DFT results

Cs4SnCl6 (R-3c) | r²SCAN+rVV10 | average Bader volume of Cs: 38.1 Å³ | average Bader volume of Sn: 21.7 Å³ | average Bader volume of Cl: 35.2 Å³
CaB₅O₇F₃ (Cmc2₁) | r²SCAN | wavenumber of the most intense Raman band: 106 cm^-1 | integrated intensity of the strongest Raman line as a percentage of the total: 13 | scattering efficiency of the strongest Raman line: 7.1 ×10⁻⁹ per cm per sr | differential Raman cross section per unit volume summed over all lines: 53 ×10⁻⁹ per cm per sr | directionally averaged high-frequency permittivity: 2.36
Rb2Cu2TiS4 (P42/mcm), Co on Cu's site | HSE06 (remark: further charges may be stable) | transition level ε(+1/0) measured from the VBM: 0.85 eV | transition level ε(+1/0) measured down from the CBM: 1.78 eV
hexagonal BN(0001)/GeS(100) junction | r²SCAN+rVV10 with HSE06 band edges | VBO (BN relative to GeS): -1.57 eV | CBO (BN relative to GeS): 2.26 eV